First-principles data

compound & space group & functional & remark & result \\
\hline
Al$_2$Te$_2$Se & Cc, no. 9 & r²SCAN & - & cell volume V (20 atoms) 613.8 Å³ \\
alpha-diselenium dibromide & - & MACE-MPA-0+D3(BJ) (machine-learned potential) & doubtful: it relaxed to a cell whose proportions differ from the given one's by over 8% & cell volume (Z = 8) 502.9 Å³ \\
ZnNa$_2$SiSe$_4$ & I$\bar{4}$, no. 82 & PET-OMAD-S+D3(BJ) (machine-learned potential) & doubtful: it relaxed to a cell whose proportions differ from the given one's by over 8% & unit cell volume (Z = 2) 376.8 Å³; volume per atom 23.55 Å³ \\
PtPd$_2$Cs$_6$ & P$\bar{6}$2m, no. 189 & PBE & - & volume of the conventional unit cell (9 atoms) 400.6 Å³ \\
4H-carbon & - & PBE & - & cell volume V 45.46 Å³; number of atoms in the cell 8 \\
Nb$_2$CuSb$_3$ & P$\bar{4}$m2, no. 115 & MACE-MPA-0 (machine-learned potential) & - & volume of the conventional unit cell (Z = 1) 119.9 Å³ \\
RbCs$_3$O$_2$ & P$\bar{4}$m2, no. 115 & B3PW91 & - & conventional cell volume 182.2 Å³; number of formula units Z 1 \\
LuH2I & R-3m & rVV10 & - & unit cell volume (hexagonal axes) 408.3 Å³; number of atoms in the cell 24 \\
Cu4TiSe4 & I-42m & r²SCAN & - & cell volume 355.0 Å³; number of atoms in the cell 18 \\
wurtzite germanium carbide & - & PET-MAD-S 1.6 (machine-learned potential) & - & unit cell volume (4 atoms) 47.70 Å³ \\
GeBiSbTe4 & R3m & rev-vdW-DF2 & - & unit cell volume (hexagonal axes) 668.6 Å³; number of formula units Z 3 \\
Ni$_6$CoFe & P4/mmm, no. 123 & PET-OMat-S (machine-learned potential) & - & unit cell volume 87.22 Å³; number of formula units Z 1 \\
Sn$_2$Zn$_2$CaSr & C2/m, no. 12 & vdW-DF3-opt1 & - & unit cell volume 302.9 Å³; number of atoms in the cell 12; volume per atom 25.24 Å³ \\
bismuth orthosilicate & I$\bar{4}$3d, no. 220 & BEEF-vdW & - & unit cell volume (Z = 4) 1154 Å³ \\
Be$_{17}$Nb$_2$ & C2/m, no. 12 & r²SCAN & - & unit cell volume (38 atoms) 340.5 Å³ \\
GaPt$_2$Mg & I4/mmm, no. 139 & PBEsol & - & cell volume V 118.3 Å³; number of formula units Z 2 \\
Sn$_2$GeSeTe$_2$ & P3m1, no. 156 & r²SCAN & - & unit cell volume (Z = 1) 178.2 Å³ \\
ReGe$_2$ & C2/m, no. 12 & PBE & - & conventional cell volume 198.2 Å³; number of formula units Z 4 \\
InAl$_5$N$_6$ & P$\bar{3}$m1, no. 164 & PBE+D4 & - & volume of the unit cell 107.2 Å³; number of atoms in the cell 12 \\
Ni$_4$GeSi$_3$ & R3, no. 146 & PET-OMat-S (machine-learned potential) & - & unit-cell volume (hexagonal axes) 285.0 Å³; number of formula units Z 3; volume per atom 11.87 Å³ \\
Ni$_3$Ir$_4$V & I4/mmm, no. 139 & PBEsol & - & unit cell volume 200.8 Å³; number of atoms in the cell 16 \\
Hf2Ti2IrCu & P4/mmm & LDA & - & volume of the conventional unit cell (Z = 1) 96.19 Å³ \\
KGeF3 & Pnma & r²SCAN & - & unit cell volume (20 atoms) 368.2 Å³ \\
Sn$_2$In$_3$PtY$_3$ & P$\bar{6}$2m, no. 189 & PBEsol & - & cell volume (Z = 1) 212.5 Å³ \\